Simulation summary

BaSr2Sc6Zr6Sb6S3 in Pmmn, No. 59 by DFT-r2SCAN → cell volume V 1175 Å³, number of atoms in the cell 48
Zr2NiS4 in Cm, No. 8 by DFT-HSE06 → cell volume V (Z = 2) 269.8 Å³, volume per atom 19.27 Å³
Ir3RhP8 in P1, No. 1 by DFT-r2SCAN → cell volume V (12 atoms) 182.9 Å³, volume per atom 15.24 Å³
Y5ScNi2Zn4 in C2/m by DFT-PBEsol → cell volume V 480.7 Å³, number of formula units Z 2
rock-salt HgTe in Fm-3m by PW91 → cell volume V (Z = 4) 231.3 Å³, volume per atom 28.91 Å³
ZrN in P63/mmc, No. 194 by DFT-PBE → cell volume V 48.49 Å³, number of formula units Z 2, volume per atom 12.12 Å³
CsLaTe2 in R3m by PET-OMat-S+D3(BJ) (machine-learned potential) → cell volume V (hexagonal axes, Z = 3) 507.4 Å³, volume per atom 42.28 Å³
ZnSnTe2 in P4/mmm by PET-MAD-S 1.6 (machine-learned potential) → cell volume V 111.6 Å³, number of formula units Z 1, volume per atom 27.90 Å³